r2SCAN with HSE06 band edges predicts that $\mathrm{Ni_{Be}}$ in tetragonal Ag$_2$BeSiSe$_4$ [No. 82] (in the growth that favours it most) has an energy of formation for net charge +1 with the electron chemical potential at the VBM of -0.12 eV, an energy of formation for net charge 0 with the electron chemical potential at the VBM of 0.27 eV, an energy of formation for net charge -1 with the electron chemical potential at the VBM of 1.95 eV and an energy of formation for net charge -2 with the electron chemical potential at the VBM of 4.66 eV. r2SCAN with HSE06 band edges predicts that Si on N's site in Sr3P6O6N8 [P-3] (site 6g at 0.03 0.33 0.39, in equilibrium with the phases into which the crystal would decompose) has an energy of formation for net charge +3 with the electron chemical potential at the VBM of 2.33 eV, an energy of formation for net charge +2 with the electron chemical potential at the VBM of 2.88 eV, an energy of formation for net charge +1 with the electron chemical potential at the VBM of 4.01 eV, an energy of formation for net charge 0 with the electron chemical potential at the VBM of 6.59 eV and an energy of formation for net charge -1 with the electron chemical potential at the VBM of 9.72 eV. r2SCAN+rVV10 with HSE06 band edges predicts that the H_{i} defect in HgBeTe2 [I-42d] (at the allowed chemical potentials that minimize its formation energy) has an energy of formation for net charge +1 with the electron chemical potential at the VBM of 1.10 eV, an energy of formation for net charge 0 with the electron chemical potential at the VBM of 2.48 eV and an energy of formation for net charge -1 with the electron chemical potential at the VBM of 2.92 eV. r2SCAN with HSE06 band edges gives Y on Sn's site in rutile SnO2 [P42/mnm] (in the growth that favours it most) (remark: further charges may be stable) an energy of formation for net charge +1 with the electron chemical potential at the VBM of 3.19 eV, an energy of formation for net charge 0 with the electron chemical potential at the VBM of 2.78 eV and an energy of formation for net charge -1 with the electron chemical potential at the VBM of 3.65 eV. r2SCAN with HSE06 band edges predicts that $\mathrm{Li_{Ca}}$ in orthorhombic ordered Ba$_{0.5}$Ca$_{0.5}$O [No. 62] (in the growth that favours it most) (remark: further charges may be stable) has an energy of formation for net charge +1 with the electron chemical potential at the VBM of 1.08 eV, an energy of formation for net charge 0 with the electron chemical potential at the VBM of 0.99 eV and an energy of formation for net charge -1 with the electron chemical potential at the VBM of 1.85 eV. r2SCAN with HSE06 band edges gives $\mathrm{Ta_{i}}$ in T-yttrium tantalate [No. 88] (in the growth that favours it most) (remark: further charges may be stable) an energy of formation for net charge -1 with the electron chemical potential at the VBM of 10.10 eV. r2SCAN with HSE06 band edges gives $\mathrm{O_{Se}}$ in β-digallium triselenide (site 4a at 0.13 0.41 0.36, in the growth that favours it most) an energy of formation for net charge 0 with the electron chemical potential at the VBM of 0.72 eV, an energy of formation for net charge -1 with the electron chemical potential at the VBM of 3.38 eV and an energy of formation for net charge -2 with the electron chemical potential at the VBM of 5.17 eV. r2SCAN+rVV10 with HSE06 band edges predicts that $\mathrm{Th_{Cu}}$ in orthorhombic TlCuThSe$_3$ [No. 63] (in the growth that favours it most) has an energy of formation for net charge +3 with the electron chemical potential at the VBM of 0.76 eV, an energy of formation for net charge +2 with the electron chemical potential at the VBM of 1.72 eV, an energy of formation for net charge +1 with the electron chemical potential at the VBM of 3.25 eV, an energy of formation for net charge 0 with the electron chemical potential at the VBM of 5.00 eV and an energy of formation for net charge -3 with the electron chemical potential at the VBM of 11.78 eV.